Simulation summary

Formula & Symmetry & Case & Functional & Remark & Result \\
\hline
orthorhombic CdZn$_4$Se$_4$S & Imm2, No. 44 & - & HSE06 & - & calculated minimum direct band gap 2.30 eV; calculated band gap with SOC 2.21 eV \\
rhombohedral La$_8$SnBi$_4$Te$_3$ & R$\bar{3}$m, No. 166 & - & r²SCAN+rVV10 & - & interband ε$_2$ at 3 eV 11; interband ε$_2$ at 5 eV 9.2 \\
HfNi4Ir & F-43m & - & r2SCAN & metallic, and in good metals electrons carry most of the heat & bulk-to-shear modulus ratio 2.00; P-wave velocity V$_P$ 5.40 km s⁻¹; transverse elastic wave velocity v$_t$ 2.96 km s⁻¹; mean acoustic wave velocity 3.30 km s⁻¹; Debye characteristic temperature 424 K; minimum lattice thermal conductivity κ$_{min}$ 1.2 W m-1 K-1 \\
monoclinic SrSiN$_2$ & P2$_1$/c, No. 14 & interstitial N (N$_{\mathrm{i}}$), under the most favorable growth conditions for the defect & r²SCAN with HSE06 band edges & - & formation energy (charge +3, Fermi level at VBM) 3.38 eV; formation energy (charge +2, Fermi level at VBM) 3.26 eV; formation energy (charge +1, Fermi level at VBM) 3.12 eV; formation energy (charge 0, Fermi level at VBM) 3.86 eV; formation energy (charge -1, Fermi level at VBM) 5.73 eV; formation energy (charge -3, Fermi level at VBM) 12.58 eV \\